Calculated properties

Calculations on Rb2SnH4 in P21/m with DFT-r2SCAN yield a d_NN(Sn–H) of 1.80 Å and a d_NN(Rb–H) of 2.73 Å.
Calculations on SrCd2ZnF8 in P-1 with DFT-r2SCAN yield a d_NN(Zn–F) of 1.92 Å, a d_NN(Cd–F) of 2.24 Å and a d_NN(Sr–F) of 2.40 Å.
Calculations on AgSbBrCl6 in C2 with r²SCAN+rVV10 yield a d_NN(Sb–Cl) of 2.40 Å, a d_NN(Br–Cl) of 2.46 Å and a d_NN(Ag–Cl) of 2.68 Å.
With DFT-r2SCAN, we obtain for SnSi2As4 in P-42m a d_NN(Si–As) of 2.41 Å and a d_NN(Sn–As) of 2.62 Å.
With DFT-r2SCAN, we obtain for elpasolite-type (NH4)2NaGaF6 a d_NN(N–H) of 1.02 Å, a d_NN(Ga–F) of 1.90 Å and a d_NN(Na–F) of 2.34 Å.
With DFT-r2SCAN, we obtain for NH4LuP2O7 in P21/c a d_NN(N–H) of 1.02 Å, a d_NN(P–O) of 1.50 Å and a d_NN(Lu–O) of 2.15 Å.
With DFT-r2SCAN, we obtain for La3Ni4Si4 in Immm a d_NN(Ni–Si) of 2.34 Å and a d_NN(La–Ni) of 3.09 Å.
With DFT-r2SCAN, we obtain for CoNi6Zn in P4/mmm a d_NN(Co–Ni) of 2.45 Å, a shortest Ni–Ni bond length of 2.45 Å and a d_NN(Ni–Zn) of 2.48 Å.
Calculations on Ti3RhPd2 in Pmmm with DFT-r2SCAN yield a d_NN(Ti–Rh) of 2.70 Å, a shortest Ti–Ti bond length of 2.70 Å and a d_NN(Ti–Pd) of 2.74 Å.
Calculations on Zn6Ga8Sn in R-3 with DFT-r2SCAN yield a d_NN(Zn–Ga) of 2.61 Å and a d_NN(Ga–Sn) of 2.96 Å.
Calculations on ordered Ba0.5Sr0.5Pd2 in F-43m with DFT-r2SCAN yield a shortest Pd–Pd bond length of 2.80 Å, a d_NN(Ba–Pd) of 3.29 Å and a d_NN(Sr–Pd) of 3.29 Å.
Calculations on K3Tb2ErO6 in C2/m with DFT-r2SCAN yield a d_NN(Er–O) of 2.28 Å, a d_NN(Tb–O) of 2.32 Å and a d_NN(K–O) of 2.77 Å.
Calculations on NaNiCo2F8 in Cmmm with r²SCAN+U yield a d_NN(Co–F) of 1.91 Å, a d_NN(Ni–F) of 1.99 Å and a d_NN(Na–F) of 2.18 Å.
With r²SCAN+rVV10, we obtain for PtSbS4 in C2/m a d_NN(Pt–S) of 2.39 Å and a d_NN(Sb–S) of 2.62 Å.
Calculations on Pr4B4O11F2 in C2/c with DFT-r2SCAN yield a d_NN(B–O) of 1.36 Å, a d_NN(Pr–O) of 2.40 Å and a d_NN(Pr–F) of 2.51 Å.
Calculations on CaPd4In3 in P4/mmm with DFT-r2SCAN yield a d_NN(Pd–In) of 2.80 Å and a d_NN(Ca–Pd) of 2.95 Å.
With r²SCAN+rVV10, we obtain for Sr6PN in C2/m a d_NN(Sr–N) of 2.66 Å and a d_NN(Sr–P) of 2.97 Å.
With DFT-r2SCAN, we obtain for Au2InSb in Pm a d_NN(Au–In) of 2.81 Å and a d_NN(Au–Sb) of 2.82 Å.
Calculations on Mg7Au2In in I4/mmm with DFT-r2SCAN yield a d_NN(Mg–Au) of 2.71 Å, a d_NN(Mg–In) of 3.11 Å and a shortest Mg–Mg bond length of 3.11 Å.
Calculations on La3ScO6 in Cmc21 with DFT-r2SCAN yield a d_NN(Sc–O) of 1.97 Å and a d_NN(La–O) of 2.36 Å.
With DFT-r2SCAN, we obtain for Fe10ZnAl5 in I422 a shortest Fe–Fe bond length of 2.33 Å, a d_NN(Zn–Al) of 2.33 Å and a d_NN(Fe–Al) of 2.42 Å.
With DFT-r2SCAN, we obtain for Pd8CuZn2 in C2/m a d_NN(Pd–Zn) of 2.60 Å and a d_NN(Pd–Cu) of 2.62 Å.
Calculations on CsTiPS5 in P-1 with r²SCAN+rVV10 yield a d_NN(P–S) of 1.98 Å, a d_NN(Ti–S) of 2.30 Å and a d_NN(Cs–S) of 3.50 Å.
With DFT-r2SCAN, we obtain for AgHg2PdF8 in P2/m a d_NN(Pd–F) of 1.97 Å, a d_NN(Hg–F) of 2.26 Å and a d_NN(Ag–F) of 2.31 Å.
With DFT-r2SCAN, we obtain for Ba2Au7Sb in P-4m2 a shortest Au–Au bond length of 2.67 Å, a d_NN(Au–Sb) of 2.83 Å and a d_NN(Ba–Au) of 3.44 Å.
With r²SCAN+rVV10, we obtain for Cs2CePaSe4 in P2/m a d_NN(Pa–Se) of 2.94 Å, a d_NN(Ce–Se) of 3.00 Å and a d_NN(Cs–Se) of 3.56 Å.
Calculations on CaAgBi in P63/mmc with r²SCAN+rVV10 yield a d_NN(Ag–Bi) of 2.78 Å and a d_NN(Ca–Ag) of 3.42 Å.
With r²SCAN+rVV10, we obtain for Au3InTiTe4 in P-43m a d_NN(Ti–Te) of 2.64 Å, a d_NN(Au–Te) of 2.77 Å and a d_NN(In–Te) of 3.02 Å.
With DFT-r2SCAN, we obtain for ZrV2B2 in I4/mmm a shortest B–B bond length of 1.77 Å, a d_NN(V–B) of 2.34 Å and a d_NN(Zr–B) of 2.57 Å.
With r²SCAN+U, we obtain for Gd2MgCrO6 in P-1 a d_NN(Cr–O) of 1.88 Å, a d_NN(Mg–O) of 2.01 Å and a d_NN(Gd–O) of 2.28 Å.
With DFT-r2SCAN, we obtain for PtCu2Au in P4/mmm a d_NN(Pt–Cu) of 2.62 Å and a d_NN(Cu–Au) of 2.70 Å.
With r²SCAN+rVV10, we obtain for C20H18N4NiO6 in P-1 a d_NN(H–O) of 0.97 Å, a d_NN(N–H) of 1.04 Å, a d_NN(H–C) of 1.07 Å, a d_NN(C–O) of 1.27 Å, a d_NN(N–C) of 1.32 Å and a shortest C–C bond length of 1.39 Å.